Calculated properties

Within r²SCAN+U, triclinic Li2VIO7 in No. 2 is found to have a cell volume (Z = 2) of 235.2 Å³ and a volume per atom of 10.69 Å³.
triclinic La4Ni2HfTiO12 in No. 2 was studied in r²SCAN+U, where its cell volume (40 atoms) equals 506.0 Å³.
Within PBEsol, rhombohedral ZnIn2TiO6 in No. 146 is found to have a cell volume (hexagonal axes, Z = 3) of 345.2 Å³ and a volume per atom of 11.51 Å³.
tetragonal W2Ta3Ni in No. 123 was studied in LDA, where its cell volume (Z = 1) equals 92.16 Å³.
Within PBEsol, Ti2Zn in P63/mmc is found to have a cell volume of 93.18 Å³ and a number of formula units Z of 2.
tetragonal Ru2NiPdP2 in No. 115 was studied in SevenNet-0 (machine-learned potential), where its cell volume equals 84.39 Å³ and its number of atoms in the cell equals 6.
Within r²SCAN, tetragonal Li8N2Te in No. 109 is found to have a cell volume of 523.6 Å³ and a number of atoms in the cell of 44.
MgZnO2 in R3m was studied in PET-MAD-S 1.6 (machine-learned potential), where its cell volume (hexagonal axes) equals 141.7 Å³ and its number of formula units Z equals 3.